Simulation summary

When RhCaSr3 [C222_1, orthorhombic] is calculated with r2SCAN+rVV10, the ⟨V_Bader⟩(Sr) is 38.9 Å³, the ⟨V_Bader⟩(Ca) is 27.3 Å³ and the ⟨V_Bader⟩(Rh) is 62.9 Å³.